Simulation summary

r²SCAN+rVV10 gives MgRb4O3 (space group #2) a unit cell volume of 323.2 Å³ and a number of formula units Z of 2.
r²SCAN+D3(BJ) predicts that Bi4Sb2Te9 (space group #8) has a unit cell volume of 1027 Å³ and a number of formula units Z of 2.
GGA-PBE predicts that Pt8SiGe3 (space group #187) has a unit cell volume (12 atoms) of 190.5 Å³ and a volume per atom of 15.87 Å³.
r²SCAN predicts that α-LiAlO2 (space group R-3m) has a unit cell volume (hexagonal axes) of 95.80 Å³ and a number of atoms in the cell of 12.
r²SCAN predicts that HfTiPd (space group Pnma) has a unit cell volume (12 atoms) of 219.6 Å³.
r²SCAN predicts that Ba3SrAsSbBr2 (space group Pm) has a unit cell volume (8 atoms) of 316.3 Å³.
PET-MAD-S 1.6 (machine-learned potential) gives Zn4Al (space group C2/m) a unit cell volume (10 atoms) of 146.9 Å³.
r²SCAN+rVV10 predicts that Mg3(TeO3)2Cl2 (space group C2/m) has a unit cell volume of 443.6 Å³ and a number of formula units Z of 2.
DFT-LDA gives Cu4C2N3F3 (space group #189) a unit cell volume of 146.4 Å³ and a number of formula units Z of 1.
GGA-PBEsol gives AgW (space group #166) a unit cell volume (hexagonal axes, 6 atoms) of 95.96 Å³.
PBE+D3 gives ZnPbTe2 (space group #115) a unit cell volume of 147.8 Å³ and a number of formula units Z of 1.
r²SCAN gives LuTiNO2 (space group I212121) a unit cell volume (Z = 4) of 224.8 Å³ and a volume per atom of 11.24 Å³.
r²SCAN+SOC predicts that La3Cs3S3Te2Se (space group #8) has a unit cell volume of 885.4 Å³ and a number of formula units Z of 2.
SCAN predicts that Hf2Si3C5 (space group #156) has a unit cell volume of 124.1 Å³ and a number of atoms in the cell of 10.
r²SCAN0 predicts that CuSO4 (cupric sulfate) (space group #62) has a unit cell volume of 268.3 Å³, a number of atoms in the cell of 24 and a volume per atom of 11.18 Å³.
GGA-PBE gives InMg6LiO8 (space group #123) a unit cell volume (16 atoms) of 160.9 Å³.
rev-vdW-DF2 predicts that B2NAs (space group #187) has a unit cell volume (Z = 1) of 53.68 Å³.
PET-MAD-S 1.6 (machine-learned potential) gives CaCd (space group Pnma) (remark: doubtful: it relaxed to a cell whose proportions differ from the given one's by over 8%) a unit cell volume of 235.0 Å³ and a number of atoms in the cell of 8.
SevenNet-l3i5 (machine-learned potential) predicts that Ga2Sc2Y3N7 (space group #139) has a unit cell volume of 357.2 Å³ and a number of atoms in the cell of 28.
GGA-PBEsol predicts that Pt4GeSi (space group #123) has a unit cell volume (6 atoms) of 95.30 Å³.
r²SCAN gives Hf2Nb2C3 (space group #160) a unit cell volume (hexagonal axes) of 278.8 Å³ and a number of formula units Z of 3.
r²SCAN predicts that PbLi2SiO4 (space group #121) has a unit cell volume of 183.8 Å³, a number of atoms in the cell of 16 and a volume per atom of 11.49 Å³.
r²SCAN+rVV10 gives Ni2H3AsO6 (space group #8) a unit cell volume (Z = 2) of 205.2 Å³.
r²SCAN gives Co2DyB2 (space group #139) a unit cell volume (Z = 2) of 116.4 Å³.
r²SCAN predicts that Ru2TaIn (space group P4/mmm) has a unit cell volume (4 atoms) of 64.36 Å³.
HSE gives GaIn4P3Sb2 (space group #160) a unit cell volume (hexagonal axes, 30 atoms) of 845.7 Å³.
r²SCAN+rVV10 gives AgCaN (space group #139) a unit cell volume of 435.4 Å³ and a number of atoms in the cell of 24.
r²SCAN gives InRh3Mg2 (space group #65) a unit cell volume of 184.0 Å³ and a number of formula units Z of 2.
vdW-DF3-opt1 predicts that Sn3Sc2N4 (space group #164) has a unit cell volume (9 atoms) of 129.5 Å³.
r²SCAN+rVV10 predicts that InPdCa (space group #189) has a unit cell volume (9 atoms) of 199.5 Å³.
HSE gives CuGeO3 (copper metagermanate) (space group #51) a unit cell volume (Z = 2) of 131.8 Å³.
r²SCAN+D3(BJ) gives fcc argon (space group #225) a unit cell volume (4 atoms) of 148.6 Å³.